Calculated properties

DFT (PBEsol) run on RbBC (space group P6₃/mmc, hexagonal) finished: cell volume = 74.83 Å³, number of formula units Z = 2
WC run on lead metasilicate (space group Pm3̄m, cubic) finished: cell volume = 51.12 Å³, number of formula units Z = 1
r²SCAN+rVV10 run on CsEuS₂ (space group P6₃/mmc, hexagonal) finished: cell volume (Z = 2) = 242.0 Å³
r²SCAN+rVV10 run on KNaZn₂P₂ (space group P3̄m1, trigonal) finished: cell volume = 128.8 Å³, number of formula units Z = 1
r²SCAN+rVV10 run on LiLuS₂ (space group R3̄m, rhombohedral) finished: cell volume (hexagonal axes) = 229.1 Å³, number of formula units Z = 3
PW91 run on gold monosulfide (space group F4̄3m, cubic) finished: cell volume = 183.9 Å³, number of formula units Z = 4
SevenNet-l3i5 (machine-learned potential) run on Sn₃PbSeS₃ (space group P4/mmm, tetragonal) finished: cell volume = 209.4 Å³, number of atoms in the cell = 8
GFN1-xTB (tight binding) run on SnGeSi4 (space group I-4m2) finished: cell volume (12 atoms) = 285.4 Å³
vdW-DF3-opt1 run on SrGa₂Se₂Te₂ (space group Cccm, orthorhombic) finished: cell volume (28 atoms) = 820.9 Å³
r2SCAN meta-GGA run on Sc2Pt2In (space group C2/c) finished: cell volume (20 atoms) = 386.2 Å³
rev-vdW-DF2 run on arsenic monosulfide (space group Fm3̄m, cubic) finished: cell volume (8 atoms) = 153.0 Å³
r2SCAN meta-GGA run on Be₂Sn₂As₃P (space group C2, monoclinic) finished: cell volume (16 atoms) = 345.9 Å³, volume per atom = 21.62 Å³